Simulation summary

LaRuGeF [P4/nmm, #129]
functional: DFT (r2SCAN)
volume per atom: 18.2 Å^3/atom